First-principles data

formula & symmetry & system & measured & theory & result \\
\hline
C14 ZrFe$_2$ & - & - & ZrFe2 (Fd-3m): density 7.7 g/cm³ & DFT (r2SCAN) & ΔE$_{hull}$ 0.0 meV per atom; cohesive energy E$_c$ 5.20 eV per atom; density of states at the Fermi energy 0.57 per eV per atom; unrenormalised electronic heat capacity coefficient 3.99 mJ/(mol K²); theoretical density 7.49 g/cm3 \\
YScPd2 & Immm & - & - & PBEsol+DMFT & Sommerfeld coefficient γ 5.652 mJ/(mol K²) \\
rutile MoO$_2$ (101) surface & - & 7.8 Å film & - & PBEsol+DMFT & Sommerfeld coefficient γ 9.306 mJ/(mol K²) \\
MgNbNi$_2$Sn$_2$ & R3m & - & - & DFT (r2SCAN) & ΔE$_{hull}$ 0.0 meV per atom; cohesive energy E$_c$ 4.30 eV per atom; density of states at the Fermi energy 0.45 per eV per atom; unrenormalised electronic heat capacity coefficient 6.36 mJ/(mol K²); theoretical density 7.21 g/cm3; ΔH$_f$ (incl. SOC) -0.304 eV per atom \\
Nb$_7$B$_6$C$_3$ & Cmmm & - & - & DFT (r2SCAN) & ΔE$_{hull}$ 0.0 meV per atom; cohesive energy E$_c$ 7.33 eV per atom; density of states at the Fermi energy 0.18 per eV per atom; unrenormalised electronic heat capacity coefficient 6.7 mJ/(mol K²); theoretical density 7.39 g/cm3 \\
Ba$_2$Lu$_2$O$_5$ & Ima2 & - & - & a learned potential, harmonic, on a structure that the potential relaxed and DFT didn't & upper-to-lower edge frequency ratio of the lowest phonon band gap (machine-learning potential, 1 if no gap) 1.1; zero-point vibrational energy (ZPVE) from a machine-learning interatomic potential 47.7 meV per atom; harmonic lattice entropy at 298 K from ML force field phonons 250.2 J/(mol K) \\
L21 Co$_2$ZrSn & - & - & - & DFT (r2SCAN) & vib. entropy (50 K) 7.6 J/(mol K); vib. entropy (100 K) 36.0 J/(mol K); vib. entropy (200 K) 88.8 J/(mol K); vib. entropy (298 K) 124.8 J/(mol K); vib. entropy (600 K) 192.4 J/(mol K); vib. entropy (1000 K) 242.8 J/(mol K) \\
TaNSe & R$\bar{3}$m & - & - & r2SCAN+rVV10 & vib. entropy (50 K) 6.0 J/(mol K); vib. entropy (100 K) 21.9 J/(mol K); vib. entropy (200 K) 51.3 J/(mol K); vib. entropy (298 K) 74.1 J/(mol K); vib. entropy (600 K) 120.6 J/(mol K); vib. entropy (1000 K) 157.5 J/(mol K) \\